DFT results

tetragonal barium cobalt niobium oxide Ba₂CoNbO₆ (I4/mmm) (300 K) was studied in r2SCAN+U, where its ω at 50% κph accumulation (100 nm grains) equals 126 cm^-1 and its ω at 90% κph accumulation (100 nm grains) equals 282 cm^-1.

Within r2SCAN+U, tetragonal calcium chromium fluoride CaCrF₄ (I4/mcm) (300 K) is found to have an ω at 50% κph accumulation (100 nm grains) of 85 cm^-1 and an ω at 90% κph accumulation (100 nm grains) of 259 cm^-1.

tetragonal La₂MgO₂Se₂ (P-4m2) (300 K) was studied in r²SCAN, where its ω at 50% κph accumulation (100 nm grains) equals 86 cm^-1 and its ω at 90% κph accumulation (100 nm grains) equals 349 cm^-1.

triclinic BaAsF₅ (P-1) (300 K) was studied in r²SCAN, where its ω at 50% κph accumulation (100 nm grains) equals 46 cm^-1 and its ω at 90% κph accumulation (100 nm grains) equals 260 cm^-1.

Within r²SCAN, orthorhombic sodium palladium sulfide Na₂PdS₂ (Cmc2₁) (300 K) is found to have an ω at 50% κph accumulation (100 nm grains) of 73 cm^-1 and an ω at 90% κph accumulation (100 nm grains) of 142 cm^-1.

wurtzite ZnS (300 K) was studied in r²SCAN, where its ω at 50% κph accumulation (100 nm grains) equals 75 cm^-1 and its ω at 90% κph accumulation (100 nm grains) equals 143 cm^-1.

monoclinic barium hafnium sulfide Ba₂Hf₃S₈ (C2/m) (600 K) was studied in r2SCAN+rVV10, where its ω at 50% κph accumulation (100 nm grains) equals 37 cm^-1 and its ω at 90% κph accumulation (100 nm grains) equals 113 cm^-1.

monoclinic palladium arsenide PdAs₂ (C2/c) (300 K) was studied in r²SCAN, where its ω at 50% κph accumulation (100 nm grains) equals 78 cm^-1 and its ω at 90% κph accumulation (100 nm grains) equals 173 cm^-1.

Within r2SCAN+rVV10, orthorhombic barium aluminum sulfide BaAl₂S₄ (Cccm) (600 K) is found to have an ω at 50% κph accumulation (100 nm grains) of 102 cm^-1 and an ω at 90% κph accumulation (100 nm grains) of 272 cm^-1.

Within r2SCAN+rVV10, BaY2Se4 (Pnma) (at 300 K) is found to have an ω at 50% κph accumulation (100 nm grains) of 57 cm^-1 and an ω at 90% κph accumulation (100 nm grains) of 127 cm^-1.

Within r2SCAN+rVV10, rhombohedral HfP₂Se₆ (R3) (600 K) is found to have an ω at 50% κph accumulation (100 nm grains) of 34 cm^-1 and an ω at 90% κph accumulation (100 nm grains) of 73 cm^-1.

beta-Ta₃Ge (600 K) was studied in r²SCAN, where its ω at 50% κph accumulation (100 nm grains) equals 58 cm^-1 and its ω at 90% κph accumulation (100 nm grains) equals 110 cm^-1.

tetragonal Zn₂GaPN₄ (I-4) (300 K) was studied in r²SCAN, where its ω at 50% κph accumulation (100 nm grains) equals 108 cm^-1 and its ω at 90% κph accumulation (100 nm grains) equals 183 cm^-1.

triclinic Tl₂SiS₃ (P-1) (300 K) was studied in r2SCAN+rVV10, where its ω at 50% κph accumulation (100 nm grains) equals 22 cm^-1 and its ω at 90% κph accumulation (100 nm grains) equals 193 cm^-1.

monoclinic SrHfGe₂O₇ (C2) (600 K) was studied in r²SCAN, where its ω at 50% κph accumulation (100 nm grains) equals 82 cm^-1 and its ω at 90% κph accumulation (100 nm grains) equals 303 cm^-1.

Within r²SCAN, hexagonal La₃AgSiS₇ (P6₃) (600 K) is found to have an ω at 50% κph accumulation (100 nm grains) of 46 cm^-1 and an ω at 90% κph accumulation (100 nm grains) of 100 cm^-1.

rhombohedral Sr₂CuO₂Br (R-3m) (300 K) was studied in r²SCAN, where its ω at 50% κph accumulation (100 nm grains) equals 68 cm^-1 and its ω at 90% κph accumulation (100 nm grains) equals 141 cm^-1.

GeTe2 (I-42d) (at 600 K) was studied in r2SCAN+rVV10, where its ω at 50% κph accumulation (100 nm grains) equals 31 cm^-1 and its ω at 90% κph accumulation (100 nm grains) equals 83 cm^-1.

Within r²SCAN, rhombohedral BaZn₂(AsO₄)₂ (R-3) (600 K) is found to have an ω at 50% κph accumulation (100 nm grains) of 54 cm^-1 and an ω at 90% κph accumulation (100 nm grains) of 245 cm^-1.

Ba2Cu2ThSe5 (C2/m) (at 300 K) was studied in r2SCAN+rVV10, where its ω at 50% κph accumulation (100 nm grains) equals 41 cm^-1 and its ω at 90% κph accumulation (100 nm grains) equals 78 cm^-1.

Within r²SCAN, half-Heusler HoNiSb (600 K) is found to have an ω at 50% κph accumulation (100 nm grains) of 79 cm^-1 and an ω at 90% κph accumulation (100 nm grains) of 146 cm^-1.

monoclinic sodium magnesium uranium telluride Na₃Mg₂UTe₆ (C2/m) (300 K) was studied in r2SCAN+rVV10, where its ω at 50% κph accumulation (100 nm grains) equals 38 cm^-1 and its ω at 90% κph accumulation (100 nm grains) equals 76 cm^-1.

Within r²SCAN, rhombohedral BaSb₂B₂O₇ (R32) (300 K) is found to have an ω at 50% κph accumulation (100 nm grains) of 61 cm^-1.

Within r²SCAN, CaZr(BO3)2 (R-3) (at 600 K) is found to have an ω at 50% κph accumulation (100 nm grains) of 97 cm^-1 and an ω at 90% κph accumulation (100 nm grains) of 246 cm^-1.